DFT results

r2SCAN+rVV10 with HSE06 band edges run on Au (111) in contact with Si-terminated La2SiO5 (010) (X1 oxyorthosilicate type) finished: n-type Schottky barrier = 3.24 eV
r2SCAN run on rubidium strontium phosphate (RbSrPO4) (Pnma) finished: hull distance = 0.0 meV atom⁻¹, cohesive energy (E_coh) = 5.34 eV per atom, density ρ = 4.33 g/cm^3
r2SCAN+rVV10 with HSE06 band edges run on I4/mmm NbPd3(112) on F-43m BN(110) (remark: this method failed a lab check: a barrier's change between two metals on one substrate) finished: n-type Schottky barrier = 2.94 eV, p-type Schottky barrier = 2.85 eV
r2SCAN run on YZrRh (Pmmn) finished: ⟨q_Bader⟩(Y) = 1.52 e, ⟨q_Bader⟩(Zr) = 0.69 e, ⟨q_Bader⟩(Rh) = -2.21 e
r2SCAN run on Zr2TiNbO (P4/mmm) finished: zirconium 4d occupation number per atom = 3.0, DOS-weighted average of E − E_F over occupied Zr 4d states = -1.75 eV, titanium 3d occupation number per atom = 2.7, DOS-weighted average of E − E_F over occupied Ti 3d states = -1.78 eV, niobium 4d occupation number per atom = 4.3, DOS-weighted average of E − E_F over occupied Nb 4d states = -1.40 eV
HSE06 run on MgBeSi2P4 (I-4) finished: computed band-gap energy = 2.0 eV
HSE06 run on TaTiIr10 (Pmmm) finished: computed band-gap energy = 0.0 eV
r2SCAN with HSE06 band edges run on Pt/Ge (110) metal-semiconductor junction finished: n-type Schottky barrier = 0.62 eV, p-type Schottky barrier = 0.03 eV; vs observed: Pt on Ge: Schottky barrier for electrons 0.57 eV (n-type, ideality factor 1.08, I-V)
r2SCAN+U run on manganese(III) arsenate (MnAsO4) (P21/c), at 600 K finished: phonon frequency at 50% of cumulative κ_lat (grain size 100 nm) = 90 cm⁻¹, phonon frequency at 90% of cumulative κ_lat (grain size 100 nm) = 386 cm⁻¹
HSE06 run on AgCuCdSiS4(103) (I-4), terminated by S over Si, from the bulk band edges finished: CBM depth below vacuum = 4.1 eV
r2SCAN run on La3Si5 (Cmcm) finished: bulk modulus B_0 = 78 GPa
r2SCAN run on BaSrCaMgSi2O8 (P3m1) finished: shear elastic modulus = 69.0 GPa, modulus of elasticity = 172 GPa, Poisson's coefficient ν = 0.25, density ρ = 4.40 g/cm^3, K = 112 GPa, universal anisotropic index = 0.19
derived from HSE06, and from the study of self-trapping (r2SCAN, with the carrier's self-interaction removed), with any spin-orbit correction run on Na2Ge2O5 (P21/c) finished: computed bandgap with any SOC correction, minus the depth of the hole polaron level = 2.59 eV
r2SCAN run on Fe3Ir (P4/mmm) finished: shortest Fe–Fe bond length = 2.55 angstrom, minimum iron–iridium bond distance d_min = 2.55 angstrom
r2SCAN run on MgIrSn3 (C2/m) finished: plasma energy = 3.24 eV, √⟨v_F²⟩ = 5.41 ×10⁵ m/s, ρλ = 27.3 ×10⁻¹⁶ Ω m², minimum plasma energy ħω_p = 2.91 eV, ω_p,max = 3.56 eV, ρ × λ (best axis) = 21.7 ×10⁻¹⁶ Ω m²
r2SCAN with HSE06's shift run on a-Ge6Te44S50 (at.%) (remark: a learned potential made the glass) finished: refractive index at a wavelength of 1550 nm = 3.546
r2SCAN run on CoIr3 (R-3m) finished: Co atomic magnetic moment μ(Co) = 1.95 Bohr magnetons
RPA+ on r2SCAN's orbitals run on Sc2O3, Cu migration by the interstitial mechanism, bixbyite, charge +2, unpaired electrons: 1 (remark: this method missed its lab check) finished: E_mig for diffusion in three dimensions = 0.76 eV
r2SCAN run on MgAg14Sn (P4/mmm) finished: reflectance at a wavelength of 450 nm = 75 %, reflectance at a wavelength of 550 nm = 82 %, reflectance at a wavelength of 633 nm = 87 %, reflectance at a wavelength of 650 nm = 88 %
PET-OMat-S+D3(BJ) (machine-learned potential) run on Al4Ga4P3As4Sb (Pm) finished: Hill shear modulus = 40.00 GPa, VRH-averaged elastic modulus E = 101.1 GPa, maximum zone-centre phonon frequency ω_max of the modelled cell = 438.5 cm⁻¹, ΔE_mix vs. Pm Ga8P3As4Sb and Pm Al8P3As4Sb = 1.381 meV atom⁻¹, polycrystalline Poisson's ratio ν (Hill average) = 0.263, estimated Vickers hardness (empirical correlation) = 6.040 GPa
HSE06 run on Cs2NaPuCl6 (I4/m) finished: computed band-gap energy = 3.7 eV
r2SCAN run on Ba3Ag3AlCd2Ge6 (F222) finished: enthalpy of formation = -0.4 eV per atom
r2SCAN run on Zr5SiSb3 (P63/mcm) finished: EFG tensor eigenvalue V_zz for Si = 4.04 ×10²¹ V/m², asymmetry parameter of the electric field gradient at Si = 0.00, EFG tensor eigenvalue V_zz for Sb = 7.70 ×10²¹ V/m², asymmetry parameter of the electric field gradient at Sb = 1, magnitude of the Sb quadrupole coupling constant = 101 MHz, highest NQR transition frequency for Sb = 26.8 MHz
r2SCAN run on post-perovskite calcium titanium oxide (Cmcm) finished: enthalpy of formation = -3.4 eV per atom; vs observed: CaTiO3 (Pnma): formation enthalpy -1660.6 kJ/mol (298 K)
r2SCAN run on α-ThSi2-type LaSi2 (I41/amd) finished: position of the reflectivity dip = 440 nm, reflectance R(λ_dip) = 45 %
r2SCAN run on Ba2AgAl4Si3 (P-4m2) finished: EFG tensor eigenvalue V_zz for Ba = -3.44 ×10²¹ V/m², asymmetry parameter of the electric field gradient at Ba = 0.54, magnitude of the Ba quadrupole coupling constant = 19.6 MHz, highest NQR transition frequency for Ba = 10.3 MHz, EFG tensor eigenvalue V_zz for Ag = -10.0 ×10²¹ V/m², asymmetry parameter of the electric field gradient at Ag = 0.00
r2SCAN+U run on MnNpBr6 (R-3) finished: Br 4p-band center vs. VBM (occupied states) = -1.60 eV
HSE06 run on ZrSn(PO4)2 (C2/m), Sn(3d5/2) photoemission peak finished: E_B measured from E_VBM = 482.77 eV
r2SCAN with HSE06 band edges run on CaZr2TeO8 (Cmmm), Ca monovacancy (remark: further charges may be stable) finished: PL FWHM (300 K, electron capture, initial charge -1) = 0.79 eV
r2SCAN run on CaPtAuAl2 (P4/nmm) finished: CIELAB lightness L* = 88, a* value = 1, colour coordinate b* = 4, CIELAB chroma C* = 4
HSE06 run on CuGaZrS3 (Cmcm) finished: computed E_g (direct) = 1.28 eV, computed E_g^SOC = 1.24 eV
r2SCAN run on B32 LiCd finished: minimum lithium–cadmium bond distance d_min = 2.89 angstrom, shortest Li–Li bond length = 2.89 angstrom